DFT results

At the r2SCAN level, Zn2SnSiN4 (Pmn21) (at 300 K) shows a lattice thermal conductivity of 38 W/(m K), an isotopically pure lattice thermal conductivity of 41 W/(m K), a lattice thermal conductivity in 100 nm grains of 11 W/(m K), a lattice thermal diffusivity of 15 mm²/s, an isochoric heat capacity of 2.46 MJ/(m³ K) and a heat capacity weighted anharmonic linewidth percent of frequency of 0.70.
At the r2SCAN+U level, orthorhombic Cu<sub>6</sub>NbO<sub>8</sub> (F222, No. 22) shows a states at the Fermi level of 0.049 per eV per atom.